First-principles data

tetragonal Sr2VO4 in #139, start: r²SCAN | G₀W₀@r²SCAN | CBM spin splitting (G0W0, r²SCAN starting point): 0.00 eV | VBM spin splitting from G0W0 with an r2SCAN starting point: 0.00 eV